Simulation summary

RhSn [#62] | r2SCAN meta-GGA | volume of the unit cell (Z = 4) 150.5 Å³
C11H20N2O3 [#1] | rVV10 (remark: doubtful: the cell isn't fully relaxed) | volume of the unit cell (Z = 1) 294.7 Å³
Mg2ZnSe2Te [Cmc21] | HSE06 hybrid DFT | volume of the unit cell (Z = 4) 655.7 Å³ | volume per atom 27.32 Å³
TlBiF4 [#123] | r²SCAN+rVV10 | volume of the unit cell (Z = 1) 103.7 Å³ | volume per atom 17.29 Å³
ordered Ge0.5Si0.5O2 [#65] | DFT-LDA | volume of the unit cell 101.3 Å³ | number of atoms in the cell 12
Ag2RhHfO5 [#186] | r2SCAN meta-GGA | volume of the unit cell 220.3 Å³ | number of atoms in the cell 18 | volume per atom 12.24 Å³
Mg4MnNb3N8 [#166] | r2SCAN meta-GGA | volume of the unit cell (hexagonal axes, 48 atoms) 497.3 Å³
KBa4Zn2Al3Sb [P-6m2] | r2SCAN meta-GGA | volume of the unit cell (Z = 1) 346.8 Å³